Crystal, Symmetry, Case, Method, Result
6R-TaS₂, "R3m, no. 160", (0001) plane strained biaxially by -1.5%, r2SCAN-L, density of states within about 0.2 eV of the Fermi level 0.568 states/eV per atom
Y₂NiAuC, "P4/mmm, no. 123", cell parameters taken from Y₂NiCuC, optB86b-vdW, density of states within about 0.2 eV of the Fermi level 0.639 states/eV per atom; largest spin moment on one atom 0.000 μB
(010) Pd₃Ag₄ surface, "Immm, no. 71", 4.0 Å thick film, HSE06, density of states within about 0.2 eV of the Fermi level 0.384 states/eV per atom
Rh₈Fe, "I4/mmm, no. 139", -, WC, density of states within about 0.2 eV of the Fermi level 1.267 states/eV per atom; spin polarisation near the Fermi level 18.47 %; largest spin moment on one atom 2.681 μB
BaAlCu2, R3m, on the lattice of BaMgCu2, WC, density of states within about 0.2 eV of the Fermi level 0.735 states/eV per atom; mean Fermi velocity 4.492 10⁵ m/s
MgSc₂N, "P6₃/mmc, no. 194", (0001) plane strained biaxially by -3%, vdW-DF, density of states within about 0.2 eV of the Fermi level 1.005 states/eV per atom
(010) MgPt₂Si₂ surface, "C2/m, no. 12", 3.4 Å thick film, PBEsol, density of states within about 0.2 eV of the Fermi level 0.618 states/eV per atom
BaCo2Sn2, I4/mmm, -, PBEsol, density of states within about 0.2 eV of the Fermi level 0.684 states/eV per atom; spin polarisation near the Fermi level 19.52 %; shear modulus (Hill average) 23.19 GPa; Young's modulus (Hill average) 61.91 GPa; elastic constant C11 114.5 GPa; elastic constant C12 31.98 GPa
Fe₇Ni₂, "P3̄m1, no. 164", -, SOGGA11, density of states within about 0.2 eV of the Fermi level 1.236 states/eV per atom; spin polarisation near the Fermi level -70.63 %; largest spin moment on one atom 2.680 μB
(100) ordered Ta₀.₁₂₅Nb₀.₈₇₅ surface, "I4/mmm, no. 139", 11.6 Å thick film, PBEsol, density of states within about 0.2 eV of the Fermi level 1.402 states/eV per atom
Mo₃Ru, "Immm, no. 71", cell parameters taken from Nb₃Ru, LDA, density of states within about 0.2 eV of the Fermi level 1.045 states/eV per atom; mean Fermi velocity 3.780 10⁵ m/s
CaLaCu, "Cmcm, no. 63", -, BEEF-vdW, density of states within about 0.2 eV of the Fermi level 1.201 states/eV per atom
ScSi₂, "Cmcm, no. 63", -, sX-LDA, density of states within about 0.2 eV of the Fermi level 0.342 states/eV per atom
SrCu₂Al₃, "P6/mmm, no. 191", cell parameters taken from SrAg₂Al₃, PBEsol, "density of states within about 0.2 eV of the Fermi level 0.338 states/eV per atom; Drude plasma energy (mean over directions) 5.207 eV; Drude plasma energy (in the basal plane) 5.087 eV; Drude plasma energy (along c) 5.437 eV; resistivity times mean free path, ρλ (mean over directions) 15.22 10⁻¹⁶ Ω m²; resistivity times mean free path, ρλ (in the basal plane) 15.51 10⁻¹⁶ Ω m²"
ScAgGa, P-6m2, +1.5% uniaxial strain along [1-100], mBEEF, "density of states within about 0.2 eV of the Fermi level 0.673 states/eV per atom; mean Fermi velocity 4.536 10⁵ m/s; energy relative to the unstrained cell 2.638 meV/atom; uniaxial stress, positive in tension 2.510 GPa"
Pd3Sb2, Ibam, "(010) surface, 16.3 Å film", HSE06, density of states within about 0.2 eV of the Fermi level 0.313 states/eV per atom